Calculated properties

At the HSE06 level, BrGeO4Pa (C2/m) shows a calculated minimum direct energy gap of 3.05 eV, a calculated fundamental gap including spin–orbit effects of 2.92 eV and a calculated min. direct gap (incl. SOC) of 2.92 eV. According to r2SCAN, BaNiAlSi2 (R-3m) has a mean atomic volume of 20.1 Å^3/atom. According to r2SCAN, CeNp3S4 (Cmmm) has a magnetization M of 0.00 Bohr magnetons per atom. According to r2SCAN, CaO8V2Zr (I-4m2) (600 K) has a frequency ω at which the normalized cumulative κL of 100 nm grains reaches 50% of 93 cm⁻¹ and a frequency ω at which the normalized cumulative κL of 100 nm grains reaches 90% of 332 cm⁻¹.